| crystal | space group | case | functional | result |
|---|---|---|---|---|
| In2Zn4As3I5 | Cmm2, No. 35 | - | r²SCAN+rVV10 | formation energy per atom -0.47 eV per atom |
| SrCuTeF | P4/nmm | - | r2SCAN | main component Vzz of the EFG tensor at Sr 2.62 ×10²¹ V/m²; η of the EFG at Sr 0.00; Sr NQCC (absolute value) 19.3 MHz; highest NQR transition frequency for Sr 3.22 MHz; main component Vzz of the EFG tensor at Cu -0.44 ×10²¹ V/m²; η of the EFG at Cu 0.00 |
| VCoCuO4 | Cmcm, No. 63 | - | r²SCAN+U+rVV10 | bulk modulus K 142 GPa |
| ZnNbF6 | P63/mmc | - | r2SCAN | atomic volume 16.0 Å^3/atom |
| NpMn3O6F2 | C2/m, No. 12 | - | r²SCAN+U | μ_Np 1.35 Bohr magnetons; μ_F 0.10 Bohr magnetons |
| Pb6STe5 | C2/m, No. 12 | biaxial ε∥ = -2%, (010) plane | r2SCAN | theoretical band gap Eg 0.78 eV |
| hexagonal InGaO3 (0001) with a cubic Ge (111) overlayer, coincidence cell 2 | - | - | r²SCAN+rVV10 with HSE06 band edges | valence band offset Ev(film) − Ev(substrate) 3.57 eV; conduction band offset Ec(film) − Ec(substrate) 0.945 eV |
| Ti6PtZn | Pm-3 | - | r2SCAN | C11 237 GPa; C12 88.8 GPa; C44 49.9 GPa |
| ZnW2O4 | Fd-3m, No. 227 | biaxial ε∥ = -0.75%, (111) plane | HSE06 | atomic volume 10.9 Å^3/atom |
| In5NP4 | R3m, No. 160 | +1.5% uniaxial strain parallel to [0001] | GFN1-xTB (tight binding) | energy relative to the unstrained structure 1.472 meV per atom; applied uniaxial stress (σ > 0 for tension) 1.289 GPa |
| La3YN4 | P2/c | - | r2SCAN | formation energy per atom -1.59 eV per atom |
| NaCl-type barium monoxide | - | - | r²SCAN, with a core hole | mean O 1s core-level binding energy from core-hole calculations 527.19 eV; range of O 1s core-level binding energies across sites 0.00 eV |